{"compound": "orthorhombic HfZrIr2", "space_group": "Cmcm, orthorhombic", "method": "DFT (r2SCAN)", "occupation n_5d per Hf atom": 2.9, "barycentre of the filled part of the Hf 5d band referenced to the Fermi energy [eV]": -2.83, "occupation n_4d per Zr atom": 3.0, "barycentre of the filled part of the Zr 4d band referenced to the Fermi energy [eV]": -3.52, "occupation n_5d per Ir atom": 8.0, "barycentre of the filled part of the Ir 5d band referenced to the Fermi energy [eV]": -3.23}
{"compound": "Pna21 BiInO3(100) on I-42d AgInS2(110)", "method": "r2SCAN+rVV10", "work of separation W_sep [J m-2]": 1.08, "shortest distance across the interface [angstrom]": 2.10, "interface dipole potential [eV]": -0.419}
{"compound": "triclinic WMo", "space_group": "P-1, triclinic", "method": "DFT (r2SCAN)", "remark": "metallic, and in good metals electrons carry most of the heat", "K/μ": 2.06, "longitudinal sound velocity [km/s]": 5.75, "v_t [km/s]": 3.12, "v_m [km/s]": 3.48, "Θ_D [K]": 413, "minimum lattice contribution to the thermal conductivity [W m⁻¹ K⁻¹]": 1.1}
{"compound": "orthorhombic PbTa2O6", "space_group": "Pnma, orthorhombic", "system": "temperature: 300", "method": "DFT (r2SCAN)", "r2SCAN BTE lattice thermal conductivity along c at 300 K [W m⁻¹ K⁻¹]": 1.69}
{"compound": "orthorhombic BaSrPb2O6", "space_group": "Pmc21, orthorhombic", "system": "(211) facet", "method": "DFT (r2SCAN)", "surface energy σ [J m-2]": 0.98}
{"compound": "orthorhombic Ti2CoB2", "space_group": "Cmmm, orthorhombic", "method": "DFT (r2SCAN)", "total magnetic moment per atom [Bohr magnetons per atom]": 0.22}
{"compound": "rhombohedral Al2S3", "space_group": "R-3c, rhombohedral", "system": "under an applied pressure of 4 GPa", "method": "hybrid DFT (HSE06)", "lowest optical-branch frequency at the BZ center (negative for an imaginary mode) [1/cm]": 180.1}
{"compound": "MnSb2F8", "space_group": "C2/m", "method": "r2SCAN+U+rVV10 and HSE06", "frequency ω of the strongest infrared-active mode [1/cm]": 320, "maximum IR mode intensity [km/mol]": 959, "infrared intensity sum [km/mol]": 3957, "highest polar longitudinal optical phonon frequency [1/cm]": 596}
{"compound": "triclinic C32H22CuN8O4S4", "space_group": "P1, triclinic", "system": "under an applied pressure of 2 GPa", "method": "rVV10", "remark": "doubtful: the gap is so narrow that the bands may be inverted", "conduction-band effective mass [m_e]": 2.40}
{"compound": "Hf5ZnBi3", "space_group": "P63/mcm", "method": "DFT (r2SCAN)", "absorptive part of the interband relative permittivity at 3 eV": 15, "absorptive part of the interband relative permittivity at 5 eV": 13}
{"compound": "tetragonal TaNb2Sn", "space_group": "P4/mmm, tetragonal", "method": "DFT (r2SCAN)", "absorption cross section per particle volume (C_abs/V) for a small sphere immersed in water, 400 to 700 nm [μm²/μm³]": 11, "absorption cross section per particle volume (C_abs/V) for a small sphere immersed in water, 700 to 1350 nm [μm²/μm³]": 3.8}
{"compound": "Zr2TiSe6", "space_group": "C2/m", "system": "holes", "method": "HSE06+SOC", "largest ratio of power factor to scattering time at 300 K [×10¹⁰ W/(m K² s)]": 7.0, "largest ratio of power factor to scattering time at 600 K [×10¹⁰ W/(m K² s)]": 21, "largest ratio of power factor to scattering time at 900 K [×10¹⁰ W/(m K² s)]": 37}